Simulation summary

Crystal	Space group	Functional	Result
LiBa<sub>3</sub>Re<sub>2</sub>O<sub>9</sub>	P-3m1	r²SCAN	unit cell volume (15 atoms) 199.2 Å³; volume per atom 13.28 Å³
PaSbO<sub>4</sub>	C2/c	r²SCAN	unit cell volume 394.1 Å³; number of atoms in the cell 24
C<sub>6</sub>H<sub>17</sub>AsN<sub>2</sub>O<sub>5</sub>	P-1	MACE-MPA-0+D3(BJ) (machine-learned potential)	unit cell volume (62 atoms) 539.4 Å³; volume per atom 8.700 Å³
Sc<sub>3</sub>CuZn<sub>2</sub>	P4/mmm	r²SCAN	unit cell volume 107.8 Å³; number of atoms in the cell 6
NbNi<sub>3</sub>Ge<sub>2</sub>	P6<sub>3</sub>/mmc	PET-OMat-S (machine-learned potential)	unit cell volume 158.4 Å³; number of atoms in the cell 12
ZnAlAsSe	R3m	r²SCAN	unit cell volume (hexagonal axes, Z = 3) 273.5 Å³
CsSi	I41/acd	SCAN	unit cell volume 2399 Å³; number of atoms in the cell 64
TlGaO<sub>2</sub>	P4<sub>1</sub>2<sub>1</sub>2	r2SCANh	unit cell volume 262.2 Å³; number of atoms in the cell 16
CdZnS<sub>2</sub>	P3m1	PET-MAD-S 1.6 (machine-learned potential)	unit cell volume 89.51 Å³; number of formula units Z 1
K<sub>2</sub>ClBr	R-3m	GGA-PBEsol	unit cell volume (hexagonal axes) 393.3 Å³; number of atoms in the cell 12
marcasite-type OsAs<sub>2</sub>	-	optB88-vdW	unit cell volume (Z = 2) 105.1 Å³; volume per atom 17.51 Å³
CsCl-type ScCu	-	PET-OMAD-S (machine-learned potential)	unit cell volume 33.06 Å³; number of formula units Z 1